Simulation summary

compound & symmetry & functional & result \\
\hline
Zn$_2$TaN$_3$ & P6$_3$mc & DFT-r2SCAN & unit-cell volume 451.1 Å³; number of atoms in the cell 36 \\
Rh$_2$CoSn & I4/mmm & DFT-r2SCAN & unit-cell volume (8 atoms) 117.6 Å³; volume per atom 14.70 Å³ \\
La3NbO7 & Cmcm & DFT-r2SCAN & unit-cell volume 657.2 Å³; number of formula units Z 4 \\
NaSbO$_3$ (sodium antimonate) & I4$_1$ & DFT-r2SCAN & unit-cell volume 636.0 Å³; number of atoms in the cell 40; volume per atom 15.90 Å³ \\
Sr2CaYMg8Pt4 & Cm & DFT-r2SCAN & unit-cell volume 747.6 Å³; number of atoms in the cell 32 \\
YIrZn & Cmcm & PET-OMAD-S (machine-learned potential) & unit-cell volume 220.7 Å³; number of formula units Z 4 \\
BC$_2$N & Pmm2 & MACE-MPA-0 (machine-learned potential) & unit-cell volume (4 atoms) 23.85 Å³ \\
TeF4 & P212121 & r2SCAN+rVV10 & unit-cell volume 606.8 Å³; number of formula units Z 8 \\
K$_4$PdPtS$_4$ & Cm & r2SCAN-L & unit-cell volume (20 atoms) 497.2 Å³ \\
Cu$_2$CdGeS$_2$Te$_2$ & P1 & DFT-r2SCAN & unit-cell volume 191.3 Å³; number of atoms in the cell 8 \\
NbH (niobium monohydride) & R-3m & r2SCAN+D4 & unit-cell volume (hexagonal axes) 129.0 Å³; number of formula units Z 6 \\
CsAgSi$_2$Te$_4$ & P2/m & r2SCAN+rVV10 & unit-cell volume (8 atoms) 287.4 Å³ \\